First-principles data

With LDA, we obtain for GaSBr in No. 31 a cell volume of 142.2 Å³ and a number of formula units Z of 2.
With MACE-MPA-0 (machine-learned potential), we obtain for Bi2O2Se in No. 139 a cell volume V of 190.6 Å³, a number of formula units Z of 2 and a volume per atom of 19.06 Å³.
Calculations on Au2PdCuIn2 in P-4m2 with r²SCAN yield a volume of the conventional unit cell of 120.2 Å³, a number of atoms in the cell of 6 and a volume per atom of 20.04 Å³.
Calculations on RbTl2ClBr2 in No. 8 with r²SCAN yield a cell volume of 889.4 Å³ and a number of formula units Z of 4.
With r²SCAN, we obtain for Ag3Hg2In3Te2Se6 in No. 1 a conventional cell volume (16 atoms) of 477.0 Å³.
Calculations on PdNiSn in No. 129 with LDA yield a cell volume V (6 atoms) of 91.35 Å³ and a volume per atom of 15.23 Å³.
With GGA-PBEsol, we obtain for Sc3RuC4 in No. 71 a cell volume of 179.8 Å³, a number of formula units Z of 2 and a volume per atom of 11.24 Å³.
With SevenNet-l3i5 (machine-learned potential), we obtain for In2GaAl3P6 in P31m a unit cell volume (12 atoms) of 270.9 Å³ and a volume per atom of 22.57 Å³.